Task: estimate the PET-MAD-S 1.6 (machine-learned potential) result for CsLiTlBi in R3m, rhombohedral.
Answer: unit cell volume (hexagonal axes) 448.1 Å³, number of atoms in the cell 12 and volume per atom 37.34 Å³

Task: estimate the r2SCAN meta-GGA result for Na4PtHf4N6 in P2/m, monoclinic.
Answer: unit cell volume (Z = 1) 224.7 Å³ and volume per atom 14.98 Å³

Q: What does HSE06 hybrid DFT give for Ba4Ra2As3I3 in P-1, triclinic?
A: The unit cell volume is 522.4 Å³, the number of atoms in the cell is 12 and the volume per atom is 43.53 Å³.

Q: What does DFT (PBEsol) give for CoPt3Ni2 in P2/m, monoclinic?
A: The unit cell volume (12 atoms) is 154.4 Å³ and the volume per atom is 12.87 Å³.